Simulation summary

Rb2ThBr2Cl4 (I4/mmm); r²SCAN+rVV10; effective hole mass parallel to the ab plane 3.7 mₑ; hole effective mass along c 1.2 mₑ
Cs2AgZn2F7 (I4/mmm); DFT (r2SCAN); effective hole mass parallel to the ab plane 20 mₑ
TbZnB5O10 (P21/c); DFT (r2SCAN); hole effective mass along [010] 4.8 mₑ; valence-band hole effective mass at an angle of 16° to the reciprocal axis c* 13 mₑ; hole eff. mass (16° from a) 26 mₑ
ZnScAlS4 (Imma); DFT (r2SCAN); a-axis hole effective mass 0.30 mₑ; hole effective mass along c 0.96 mₑ; hole effective mass along [010] 2.7 mₑ